{"formula": "MnPd3Pt2", "sg": "Cmmm", "xc": "r2SCAN", "largest spin moment within a sphere [μB]": 4.13}